Simulation summary

With HSE, we obtain for the Fm-3m ScN(100)/F-43m SiC(110) interface (remark: this method missed its lab check) a conduction band lineup (ScN measured from SiC) of -1.26 eV.
Calculations on the F-43m ZnS(110)/I-42d CuAlS2(110) interface with HSE (remark: this method missed its lab check) yield a conduction band lineup (ZnS measured from CuAlS2) of -0.44 eV.